Computed values

monoclinic Ga1 Li1 N4 Si2 [No. 7] by r2SCAN+rVV10 -> unit cell volume (Z = 2) 157.8 Å³
orthorhombic Ge2 Pt3 [No. 63] by PET-OMAD-S (machine-learned potential) -> unit cell volume 318.8 Å³, number of atoms in the cell 20
In2Te2S [Imm2] by r2SCAN+rVV10 -> unit cell volume 327.0 Å³, number of formula units Z 2
Sr2ZnAsN [P4/mmm] by r2SCAN+rVV10 -> unit cell volume 107.4 Å³, number of atoms in the cell 5
cubic Al1 Cu1 Ru1 [No. 216] by DFT (PBEsol) -> unit cell volume 176.5 Å³, number of formula units Z 4, volume per atom 14.71 Å³
orthorhombic Pd3 V2 [No. 63] by r2SCAN meta-GGA -> unit cell volume 289.4 Å³, number of atoms in the cell 20
monoclinic Hf3 Mo1 Si4 [No. 6] by DFT (PBE) -> unit cell volume 132.2 Å³, number of formula units Z 1
VMnGa [I4mm] by MACE-MPA-0 (machine-learned potential) -> unit cell volume 77.76 Å³, number of atoms in the cell 6, volume per atom 12.96 Å³
tetragonal Co1 Mn1 Ru3 [No. 107] by DFT (PBEsol) (remark: not the ground state) -> unit cell volume 121.9 Å³, number of formula units Z 2
cubic K2 O3 Pb2 [No. 199] by r2SCAN meta-GGA -> unit cell volume (28 atoms) 603.4 Å³
cubic B1 Co6 Hf2 [No. 225] by WC -> unit cell volume 416.5 Å³, number of formula units Z 4, volume per atom 11.57 Å³
tetragonal Bi2 Fe1 Ni1 Ti2 [No. 122] by r2SCAN meta-GGA -> unit cell volume 442.6 Å³, number of formula units Z 4
monoclinic Sb1 Sc1 Se3 [No. 11] by r2SCAN meta-GGA (remark: doubtful: this method may have relaxed the cell to another structure than the given one) -> unit cell volume 286.2 Å³, number of formula units Z 2
monoclinic Sc2 Sr1 Te4 [No. 13] by r2SCAN+rVV10 -> unit cell volume 467.7 Å³, number of formula units Z 2
hexagonal Hf1 N2 Ta1 [No. 187] by DFT (PBE) -> unit cell volume (4 atoms) 44.69 Å³
monoclinic B3 Nb2 Rh2 [No. 8] by r2SCAN meta-GGA -> unit cell volume (Z = 20) 1589 Å³, volume per atom 11.35 Å³
monoclinic Hg1 In1 Sb1 [No. 12] by DFT (PBEsol) -> unit cell volume (Z = 4) 309.7 Å³
Ni3Pd2Al [C2/m] by DFT (PBEsol) -> unit cell volume (12 atoms) 147.6 Å³, volume per atom 12.30 Å³
hexagonal copper(I) fluoride [No. 194] by DFT (PBEsol) -> unit cell volume (Z = 2) 53.59 Å³, volume per atom 13.40 Å³
trigonal Ga1 In1 Sb2 [No. 156] by PET-OMAD-S (machine-learned potential) -> unit cell volume 126.2 Å³, number of formula units Z 1
trigonal Na1 Sb2 Te4 [No. 156] by rev-vdW-DF2 -> unit cell volume (Z = 1) 232.1 Å³
orthorhombic Cr1 Te3 Zn2 [No. 44] by DFT (PBE) -> unit cell volume (12 atoms) 358.5 Å³
Lu31AlO32(O2)16 [Cm] by r2SCAN meta-GGA -> unit cell volume 2304 Å³, number of atoms in the cell 192, volume per atom 12.00 Å³
orthorhombic Al4 Ca1 Cu2 [No. 62] by r2SCAN meta-GGA -> unit cell volume 485.8 Å³, number of atoms in the cell 28, volume per atom 17.35 Å³
monoclinic Au6 Cd1 Hf4 Mg3 [No. 6] by r2SCAN meta-GGA -> unit cell volume 281.8 Å³, number of formula units Z 1
rhombohedral C4 Ti4 V3 W1 [No. 160] by HSE06 hybrid DFT -> unit cell volume (hexagonal axes, 36 atoms) 428.9 Å³
Y2IrSi [Amm2] by DFT-LDA -> unit cell volume 165.5 Å³, number of formula units Z 2
tetragonal Cr1 Mg6 O8 V1 [No. 123] by r2SCAN+U -> unit cell volume 153.6 Å³, number of formula units Z 1, volume per atom 9.600 Å³
orthorhombic Nb1 P1 S10 Ta2 [No. 25] by SevenNet-l3i5 (machine-learned potential) -> unit cell volume (14 atoms) 317.2 Å³, volume per atom 22.66 Å³
rhombohedral Co1 Ni1 W4 [No. 166] by PET-OMat-S (machine-learned potential) -> unit cell volume (hexagonal axes, Z = 3) 286.5 Å³
KBaLaWO6 [F-43m] by DFT (PBEsol) -> unit cell volume 626.3 Å³, number of atoms in the cell 40, volume per atom 15.66 Å³
zinc-blende aluminum phosphide by DFT-LDA -> unit cell volume (8 atoms) 160.7 Å³